We ran r2SCAN meta-GGA on RhH2 (Fm-3m) and found that its enthalpy of formation is 0.0 eV per atom.

We ran r2SCAN+U+rVV10 on Mo₂Fe₃Cl₁₂ (P1) and found that its enthalpy of formation is -1.2 eV per atom.